Calculated properties

1. SrHf(BO$_3$)$_2$ (R$\bar{3}$): r²SCAN+rVV10 cell volume V (hexagonal axes) 359.4 Å³, number of formula units Z 3
2. ZrRuIrAl (F-43m): r²SCAN cell volume V (16 atoms) 248.2 Å³
3. HfZr$_3$Ir$_4$As$_4$ (P$\bar{4}$3m): r²SCAN0 cell volume V 224.6 Å³, number of formula units Z 1
4. Sr$_3$NiO$_3$(O$_2$) (Pmm2): r²SCAN+U cell volume V (Z = 1) 130.3 Å³
5. Nb$_2$BC (Amm2): HSE06 cell volume V 86.12 Å³, number of atoms in the cell 8
6. Zr$_3$Ta$_3$Ir$_2$ (R32): BEEF-vdW cell volume V (hexagonal axes, 24 atoms) 445.0 Å³, volume per atom 18.54 Å³
7. GaAlInB$_5$N$_8$ (Pm): PET-OMAD-S (machine-learned potential) cell volume V 131.5 Å³, number of atoms in the cell 16, volume per atom 8.222 Å³
8. SmMo$_6$Se$_4$S$_4$ (P1): r²SCAN cell volume V (Z = 1) 304.6 Å³